With PET-OMat-S (machine-learned potential), we obtain for the Pt-Pd-Ni compound Pt4PdNi5 [P4/mmm] a lowest optical-branch frequency at the BZ center (negative for an imaginary mode) of 45.26 cm⁻¹. Calculations on the Ru-Co-Ag compound Ru2Co2Ag [I4mm] with PBEsol yield a lowest optical-branch frequency at the BZ center (negative for an imaginary mode) of 95.46 cm⁻¹. With r²SCAN, we obtain for iron rhodium silicide (FeRhSi2) [P4/mmm] a lowest optical-branch frequency at the BZ center (negative for an imaginary mode) of 113.1 cm⁻¹. With r²SCAN, we obtain for InGa4P5 [R3m] a lowest optical-branch frequency at the BZ center (negative for an imaginary mode) of 49.98 cm⁻¹. With PET-OMat-S+D3(BJ) (machine-learned potential), we obtain for Cd2Zn3SSe4 [R3m] ((11-20) plane strained biaxially by -3%) a lowest optical-branch frequency at the BZ center (negative for an imaginary mode) of 22.75 cm⁻¹. Calculations on lanthanum zinc silicide (La2ZnSi) [P21/m] with MACE-MPA-0 (machine-learned potential) yield a lowest optical-branch frequency at the BZ center (negative for an imaginary mode) of 57.14 cm⁻¹. Calculations on Pb2SnSSe2 [P-3m1] with PET-OMat-S (machine-learned potential) yield a lowest optical-branch frequency at the BZ center (negative for an imaginary mode) of 14.93 cm⁻¹. With HSE06, we obtain for rhombohedral Sb a lowest optical-branch frequency at the BZ center (negative for an imaginary mode) of 129.1 cm⁻¹. With vdW-DF-cx, we obtain for laitakarite (Bi4Se3) ([1-100] axis strained uniaxially by -4.5%) a lowest optical-branch frequency at the BZ center (negative for an imaginary mode) of 27.78 cm⁻¹. With HSE06, we obtain for tantalum niobium nitride (TaNbN) [P4/nmm] a lowest optical-branch frequency at the BZ center (negative for an imaginary mode) of 100.9 cm⁻¹. With r²SCAN, we obtain for the Au-Li compound Au3Li [P4/mmm] (fixed Au3Zn cell) a lowest optical-branch frequency at the BZ center (negative for an imaginary mode) of 55.63 cm⁻¹. With r²SCAN, we obtain for SrLaNaSSe2 [Cmcm] a lowest optical-branch frequency at the BZ center (negative for an imaginary mode) of 32.91 cm⁻¹.